{"formula": "AlCu2InTe4", "sg": "I-4", "case": "Al-on-In antisite (AlIn), growth conditions giving the lowest defect formation energy", "xc": "r2SCAN+rVV10 with HSE06 band edges", "charge-state 0 formation energy (E_F at the VB maximum) [eV]": 0.02, "charge-state -2 formation energy (E_F at the VB maximum) [eV]": 3.88}
{"formula": "NbSc3", "sg": "I4/mmm", "xc": "r2SCAN meta-GGA", "unscreened plasma energy of the conduction electrons [eV]": 2.45, "minimum unscreened plasma energy over polarizations [eV]": 2.27, "lowest plasmon energy [eV]": 6.71, "plasmonic figure of merit −ε′/ε″ at 633 nm": 0.33, "percentage of solar radiation absorbed by an opaque slab [%]": 39, "visible transmittance T_vis at a film thickness of 10 nm [%]": 27}
{"formula": "AlLa6Ni2", "sg": "Immm", "xc": "r2SCAN meta-GGA", "ρλ along the worst axis [×10⁻¹⁶ Ω m²]": 36.3}
{"formula": "chiolite (Al3F14Na5)", "xc": "HSE06 hybrid DFT", "calculated lowest direct bandgap [eV]": 9.21, "calculated band gap with SOC [eV]": 9.18}
{"formula": "BeO(11-20) on a KO(110) substrate, fit 2", "xc": "r2SCAN+rVV10", "work of separation (WoS) [J m-2]": 0.784, "smallest cross-interface atomic separation [Å]": 1.57, "interface dipole Δ [eV]": 3.04}
{"formula": "N3NbSr2", "sg": "C2/c", "xc": "r2SCAN meta-GGA", "calculated minimum direct band gap [eV]": 2.777}
{"formula": "Al8Ni4Zr", "sg": "I4/mmm", "xc": "r2SCAN meta-GGA", "cell volume per atom [Å³/atom]": 14}
{"formula": "zincblende GeSi", "sg": "F-43m", "case": "vacancy–Sb defect pair (VSi–SbSi), ordered mixed crystal", "xc": "HSE06 hybrid DFT", "remark": "Sb_Si–v_Si(-1) can rearrange into a lower defect; Sb_Si–v_Si can rearrange into a lower defect", "pair binding energy for Fermi level in the middle of the gap (positive if bound) [eV]": 0.53}
{"formula": "HfZr5", "sg": "P6/mmm", "xc": "r2SCAN meta-GGA", "real relative permittivity (n² − k²) at 633 nm": 3.9, "imaginary part of the dielectric function at 633 nm": 23}
{"formula": "Be2O3Zn", "sg": "I-4m2", "case": "temperature: 300", "xc": "r2SCAN meta-GGA", "r2SCAN Boltzmann-transport lattice thermal conductivity κ_l along the best-conducting direction at 300 K [W/mK]": 56.18, "isotropic average of the lattice thermal conductivity tensor at 300 K without isotopic disorder (phonon Boltzmann equation, r2SCAN meta-GGA) [W/mK]": 50.01, "four-phonon scattering fraction for heat-carrying modes at 300 K from the Boltzmann transport equation with r2SCAN [%]": 4.5, "phonon mean free path at 50% cumulative lattice thermal conductivity at 300 K (BTE, r2SCAN) [nm]": 64.6, "κ_L along a at 300 K (BTE, r2SCAN) [W/mK]": 56.18, "lattice contribution to the thermal conductivity along b at 300 K (Boltzmann transport, r2SCAN meta-GGA) [W/mK]": 56.18}
{"formula": "Ru5SbSi2Zr2", "sg": "P4/mbm", "xc": "r2SCAN meta-GGA", "Sb 5s PDOS per atom integrated over occupied states": 1.4, "DOS-weighted average of E − E_F over occupied Sb 5s states [eV]": -10.95, "Sb 5p PDOS per atom integrated over occupied states": 3.2, "DOS-weighted average of E − E_F over occupied Sb 5p states [eV]": -4.82}
{"formula": "SrZn2Al2", "sg": "I4/mmm", "xc": "DFT (PBEsol)", "min. optical phonon freq. at Γ (imag. as negative) [cm-1]": 116.0}
{"formula": "AlGaIn2Sb4", "sg": "P3m1", "xc": "r2SCAN meta-GGA", "cell volume per atom [Å³/atom]": 32}
{"formula": "K2NdP2S7", "sg": "P21/c", "case": "(10-3) facet, half a plane of S termination above half a plane of K4S8, half a plane of S and P, from the bulk band edges", "xc": "HSE06 hybrid DFT", "remark": "4f levels left out", "surface electron affinity χ [eV]": 2.8}
{"formula": "Au4InMg3", "sg": "P4/mmm", "xc": "r2SCAN meta-GGA", "reflectivity for light of wavelength 450 nm [%]": 85, "reflectivity for light of wavelength 550 nm [%]": 86, "reflectivity for light of wavelength 633 nm [%]": 85, "reflectivity for light of wavelength 650 nm [%]": 84}
{"formula": "AlInP2", "sg": "I-42d", "case": "biaxial ε_∥ = -3%, (001) plane", "xc": "GFN1-xTB (tight binding)", "cell volume per atom [Å³/atom]": 23}
{"formula": "CuLa3S7Si", "sg": "P63", "case": "vacancy on the Cu sublattice (VCu)", "xc": "HSE06 hybrid DFT", "remark": "further charges may be stable", "charge-state transition level (1+/1-) referenced to the VBM [eV]": 0.37, "charge-state transition level (1+/1-) under the CBM [eV]": 2.30}
{"formula": "Ag5Al4", "sg": "I4/mmm", "case": "(100) facet, thickness t = 8.7 Å", "xc": "HISS", "density of states within about 0.2 eV of the Fermi energy [states/eV per atom]": 0.246}
{"formula": "AgSeSnTe", "sg": "R-3m", "xc": "r2SCAN+rVV10", "zz component of the Se electric-field-gradient tensor in its principal axis system [×10²¹ V/m²]": 5.60, "(V_xx − V_yy)/V_zz at the Se site": 0.00}
{"formula": "Cd0.733Sr0.267CN2", "sg": "R-3m", "case": "random alloy", "xc": "HSE06 hybrid DFT", "calculated band gap E_g [eV]": 3.8}
{"formula": "Ga2Pd", "sg": "Fm-3m", "xc": "r2SCAN meta-GGA", "Pd–Ga nearest-neighbor distance [Å]": 2.56}
{"formula": "B6CdO18Sr6Zr", "sg": "R-3", "xc": "r2SCAN meta-GGA", "zz component of the Sr electric-field-gradient tensor in its principal axis system [×10²¹ V/m²]": 6.06, "(V_xx − V_yy)/V_zz at the Sr site": 0.98, "unsigned quadrupole coupling constant (QCC) of Sr [MHz]": 44.7, "max. NQR freq. (Sr) [MHz]": 6.83, "zz component of the Cd electric-field-gradient tensor in its principal axis system [×10²¹ V/m²]": -2.78, "(V_xx − V_yy)/V_zz at the Cd site": 0.00}
{"formula": "KDyTe2", "sg": "R-3m", "case": "interstitial H", "xc": "r2SCAN+rVV10, against HSE06's band edges", "remark": "4f levels left out", "defect donor level below the conduction band edge [eV]": 1.06, "acceptor transition level relative to the valence band maximum [eV]": 0.85, "ionisation energy of the defect's deepest level with respect to the closer band edge [eV]": 0.85}
{"formula": "LaHf2Ir2", "sg": "I4/mmm", "xc": "r2SCAN meta-GGA", "incompressibility [GPa]": 138}
{"formula": "N6TiY5", "sg": "C2/m", "case": "(010) facet, thickness t = 5.0 Å", "xc": "DFT (PBEsol)", "γ_surf [J m-2]": 2.4}
{"formula": "AgAl4Ca2Ga3", "sg": "P-4m2", "xc": "r2SCAN meta-GGA", "remark": "metallic, and in good metals electrons carry most of the heat", "Pugh's ratio B/G": 1.81, "longitudinal sound velocity v_L [km/s]": 5.26, "sound velocity v_T (shear mode) [km/s]": 2.97, "v_m [km/s]": 3.30, "Debye temperature [K]": 362, "κ_L,min [W/mK]": 0.85}
{"formula": "CsLaSiSe4", "sg": "P21", "xc": "HSE06 hybrid DFT", "calculated band gap E_g [eV]": 3.1}
{"formula": "Ba2Fe3PdAs4", "sg": "P42/mcm", "xc": "r2SCAN meta-GGA", "modulus of elasticity in shear [GPa]": 32, "elastic modulus [GPa]": 81}
{"formula": "Sr3YMg8(PO4)8", "sg": "P3", "xc": "PBE0", "ΔE_f [eV/atom]": -2.8}
{"formula": "Ir3Ru3V2", "sg": "R-3m", "case": "[0001]–[11-20] shear strain: +1.8%", "xc": "HSE06 hybrid DFT", "elastic strain energy [meV per atom]": 2.004, "shear component of the stress tensor [GPa]": 2.732}
{"formula": "double perovskite Ba2BiLuO6", "xc": "r2SCAN meta-GGA", "cell length a [Å]": 8.532, "calculated density [g/cm^3]": 8.069, "mean nearest-neighbour distance [Å]": 2.286, "avg. distance from Ba to its 12 NNs [Å]": 3.017}
{"formula": "La3In2Al2", "sg": "C2/m", "xc": "r2SCAN meta-GGA", "ρλ along the worst axis [×10⁻¹⁶ Ω m²]": 34.5, "spin polarization of the current [%]": 12}